{"compound": "Ti13Rh8Al9", "space_group": "R3m", "method": "r2SCAN", "B0 [GPa]": 159}
{"compound": "Sc2Hf5Nb3C10", "space_group": "No. 12", "method": "r2SCAN", "B0 [GPa]": 247}